| Formula | Space group | Functional | Result |
|---|---|---|---|
| Ni13Pd2 | P-1 | r²SCAN | cell volume 170.2 Å³; number of atoms in the cell 15; volume per atom 11.35 Å³ |
| cubic ZnCoRuTa | No. 216 | PET-OMat-S (machine-learned potential) | unit cell volume 223.2 Å³; number of formula units Z 4 |
| DyB3O6 | P1 | r2SCAN+rVV10 | volume of the unit cell (10 atoms) 109.0 Å³ |
| monoclinic TiMn3Li2O8 | No. 12 | r2SCAN+U | volume of the conventional unit cell (Z = 2) 289.5 Å³; volume per atom 10.34 Å³ |
| hexagonal MoNbSe2Te2 | No. 187 | optB88-vdW | conventional cell volume (Z = 1) 149.5 Å³ |
| monoclinic NbTi5C2 | No. 6 | PET-OMat-S (machine-learned potential) | cell volume (Z = 1) 117.7 Å³ |
| rhombohedral Cd2Pb3Te5 | No. 166 | PET-MAD-S 1.6 (machine-learned potential) | unit cell volume (hexagonal axes) 964.7 Å³; number of formula units Z 3 |
| tetragonal MnKRbF4 | No. 107 | SevenNet-0+D3(BJ) (machine-learned potential) | unit cell volume 245.7 Å³; number of formula units Z 2 |
| orthorhombic IrNb | No. 51 | r²SCAN | cell volume V (12 atoms) 190.3 Å³ |
| orthorhombic Al7ZnSc3Ge | No. 63 | r²SCAN | unit cell volume (Z = 4) 821.3 Å³ |
| tetragonal ordered Mg0.2Hg0.8Te | No. 119 | PET-MAD-S 1.6 (machine-learned potential) | conventional cell volume (20 atoms) 703.3 Å³ |
| trigonal Hg4OTe3 | No. 156 | r2SCAN+D3(BJ) | conventional cell volume (8 atoms) 241.5 Å³ |
| Hf4PdCu | P4/mmm | r²SCAN | unit cell volume (Z = 1) 113.5 Å³ |
| NdThGeP | I-4m2 | r2SCAN+rVV10 | volume of the conventional unit cell 425.9 Å³; number of formula units Z 4 |
| BaSr3O4 | Pm-3m | optB88-vdW | unit cell volume 148.6 Å³; number of atoms in the cell 8 |
| La4Al3O10 | I4/mmm | r²SCAN | cell volume V 396.1 Å³; number of formula units Z 2 |